Calculated properties

triclinic CoAu2(CN)8·8H2O [P-1, No. 2] by r²SCAN+rVV10 → stiffness matrix element C24 2.7 GPa, stiffness matrix element C25 -1.2 GPa, stiffness matrix element C26 2.0 GPa, stiffness matrix element C34 -1.2 GPa, stiffness matrix element C35 16.7 GPa, stiffness matrix element C36 -0.9 GPa
Ba4PtAu2 [C2/m] by DFT-r2SCAN (remark: metallic, and in good metals electrons carry most of the heat) → ratio of bulk to shear moduli (K/G) 2.68, longitudinal elastic wave velocity (vl) 2.31 km/s, shear-wave speed cs 1.15 km/s, average sound speed v_avg 1.29 km/s, Debye temperature θD 112 K, minimum lattice thermal conductivity κ_min 0.22 W/mK
orthorhombic PtSnN4H12Cl6 [Cmce, No. 64] by r²SCAN+rVV10 shifted to the HSE06 gap → threshold energy for direct absorption of 1 per micrometer 3.38 eV, calculated absorption edge offset above Eg 0.12 eV, threshold energy for direct absorption of 10 per micrometer 5.03 eV, direct absorption coefficient at 589 nm 0.00 per μm, maximum theoretical PV efficiency for a 0.5-micrometer-thick absorber (direct absorption only) 1.5 %
CaAgScSe3 [P21/m] by DFT-r2SCAN → electric field gradient Vzz at Ag 5.33 ×10²¹ V/m², asymmetry parameter η of the Ag EFG tensor 0.53, electric field gradient Vzz at Ca -1.22 ×10²¹ V/m², asymmetry parameter η of the Ca EFG tensor 1, magnitude of the Ca quadrupole coupling constant 1.20 MHz, highest ν_NQR(Ca) 0.231 MHz
HoYCu2O4 [P-3m1] by r²SCAN shifted to the HSE06 gap → long-wavelength limit of the optical refractive index n∞ 2.06, ε∞ 4.24, refractive index at a wavelength of 589 nm 2.14, zero-frequency electronic birefringence Δn(0) 0.146, 589 nm birefringence 0.187, Abbe coefficient 17
cubic AlHfFe2 (1 1 0) surface [Fm-3m, No. 225] by DFT-r2SCAN → γ_surf 2.0 J m-2
orthorhombic SnGaAuZr [Pmmm, No. 47] by DFT-r2SCAN → minimum gold–tin bond distance d_min 2.94 Å, minimum zirconium–gallium bond distance d_min 2.94 Å
ScIrSb [Pnma] by DFT-r2SCAN → Sb 5p electron count per atom (filled states) 3.6, centroid of the occupied Sb 5p PDOS (EF = 0) -4.33 eV
tetragonal Ga2PtIrCo2Mn2 [P-4m2, No. 115] by DFT-r2SCAN → g(EF) 0.33 per eV per atom
trigonal AuCoNa2H6 [P-3m1, No. 164] by r²SCAN shifted to the HSE06 gap → calculated absorption edge offset above Eg 0.72 eV, threshold energy for direct absorption of 10 per micrometer 3.17 eV, direct absorption coefficient at 589 nm 0.00 per μm, maximum theoretical PV efficiency for a 0.5-micrometer-thick absorber (direct absorption only) 8.9 %
orthorhombic Zn8Ir2Rh [Immm, No. 71] by DFT-r2SCAN → DOS at the Fermi level (SOC included) 0.28 per eV per atom, cohesive energy per atom with spin-orbit coupling (SOC) 2.98 eV/atom
tetragonal AcLiOS [P4/nmm, No. 129] by r²SCAN + SOC → valence-band spin-orbit splitting ΔSO 0.24 eV, VB spin splitting 0.00 meV, valence-band spin-splitting coefficient α 0.00 eV Å, energy separation of the spin-split conduction bands 0.00 meV, SOC-induced spin-splitting parameter α (conduction band) 0.00 eV Å
tetragonal In2Y2La2O [I4/mmm, No. 139] by SG4 (remark: doubtful: the average over energy may be far from the value at the Fermi level itself, and can even change the other way) → electronic density of states near the Fermi level (within about 0.2 eV) 0.676 states/eV per atom
tetragonal Zn2Ba2AsSbF2 [P4mm, No. 99] by optB88-vdW (remark: doubtful: it includes the strain energy of another functional's geometry) → formation energy from the elements -2.0 eV/atom
Sc2MgRh4Ga [R-3m] by DFT-r2SCAN → reflectance dip wavelength 550 nm, reflectance at the local minimum of the reflection spectrum 42 %
tetragonal PtRh5Fe4 [P4/mmm, No. 123] by DFT-r2SCAN → reflectance dip wavelength 540 nm, reflectance at the local minimum of the reflection spectrum 58 %
rock-salt EuSe [Fm-3m] by revPBE+D3 → magnetization M 3.5 μ_B/atom; vs experiment: saturation moment per atom 3.38 μB
monoclinic TcYSr2O6 [P2_1/c, No. 14] by DFT-r2SCAN → Y 4d electron count per atom (filled states) 1.3, Y 4d-band center vs. VBM (occupied states) -4.00 eV, Tc 4d electron count per atom (filled states) 4.5, Tc 4d-band center vs. VBM (occupied states) -4.53 eV, O 2p electron count per atom (filled states) 5.0, O 2p-band center vs. VBM (occupied states) -3.51 eV
orthorhombic TiCs3F6 [Immm, No. 71] by DFT-HSE06 → calculated Eg^dir 3.19 eV
hexagonal PtSc6As2 [P-62m, No. 189] by DFT-r2SCAN → plasma energy 2.16 eV, √⟨v_F²⟩ 2.36 ×10⁵ m/s, product of electrical resistivity ρ and carrier mean free path λ 26.4 ×10⁻¹⁶ Ω m², ħω_p,min 1.42 eV, maximum Drude plasma frequency 3.16 eV, product of resistivity and electron mean free path along the most favourable axis 12.7 ×10⁻¹⁶ Ω m²
HfZrO4 [Cmmm], Si on Zr's site by r²SCAN with HSE06 band edges (remark: further charges may be stable) → no. of unpaired e⁻ (charge +2) 0.00, no. of unpaired e⁻ (charge +1) 1, no. of unpaired e⁻ (charge 0) 0.00
Zn0.5625Cd0.4375Se0.75Te0.25/Zn0.5625Cd0.4375Te grown on GaSb(001) by HSE06 + SOC → conduction band offset of Zn0.5625Cd0.4375Te with respect to Zn0.5625Cd0.4375Se0.75Te0.25 0.654 eV, valence band offset of Zn0.5625Cd0.4375Se0.75Te0.25 with respect to Zn0.5625Cd0.4375Te -0.488 eV, calculated band gap of Zn0.5625Cd0.4375Se0.75Te0.25 1.42 eV, calculated band gap of Zn0.5625Cd0.4375Te 1.58 eV
orthorhombic Ag3VO4 (silver orthovanadate) [Pmn2_1, No. 31] by DFT-r2SCAN → me* 0.85 m0
rhombohedral Ti3Cu2TlRb3Se8 [R-3m, No. 166], double counting: fixed, bands: pbesol, kelvin: 600 by PBEsol+DMFT at 600 K with a fixed double counting → relative DMFT spectral weight of the magnetic ions at the poorer gap edge (taken as 0 for no gap or a gap set by a wide band) 0.00 %